DFT results

Task: estimate the GGA-PBEsol result for Ag<sub>2</sub>CuSn [Fm-3m].
Answer: cell volume V (Z = 4) 271.8 Å³